Simulation summary

BaPd2F6 (space group I4/mmm) by r2SCAN -> E_above_hull 72 meV per atom, cohesive energy of the solid 4.00 eV/atom, density ρ 5.37 g/cm^3
U₂CaBa₃S₉ (space group P-3m1) by r²SCAN+rVV10 -> number of 5p electrons per barium atom in filled states 6.0, occupied Ba 5p band center relative to the valence band maximum -13.27 eV, number of 6d electrons per uranium atom in filled states 2.9, number of 5f electrons per uranium atom in filled states 2.9, occupied U 5f band center relative to the valence band maximum -1.06 eV, number of 3p electrons per sulfur atom in filled states 4.8
AgKCO₃ (space group Ibca) by r2SCAN -> formation enthalpy -1.4 eV/atom
Na2AgUS4 (space group P2/m) by r2SCAN -> electron DOS effective mass 5.8 m₀, CB effective density of states at 300 K 3.5e+20 cm⁻³, ΔE to next CB (same spin) 0.04 eV, hole eff. mass 0.91 m₀, hole density-of-states effective mass 2.6 m₀, effective DOS N_v (T = 300 K) 1.1e+20 cm⁻³
Ca2ZnN2 (space group I4/mmm), (110) surface, ending in Ca2ZnN2 over Ca2ZnN2, from the bulk band edges by r2SCAN -> CBM depth below vacuum 2.6 eV
YSmS₂Cl₂ (space group Pmm2) by r²SCAN+rVV10 -> hole density-of-states effective mass 1.8 m₀, effective DOS N_v (T = 300 K) 6.2e+19 cm⁻³, ΔE(VB1–VB2) 0.15 eV
FeCsF₆ (space group Cmmm) by r²SCAN+U -> magnetization M 0.0 μB per atom
AgAlSe₂(103) [I-42d]/AgAlS₂(103) [I-42d] stack by r²SCAN+rVV10 (remark: not checked against measurements) -> VBO (film relative to the substrate) 0.48 eV, CBO (film relative to the substrate) -0.27 eV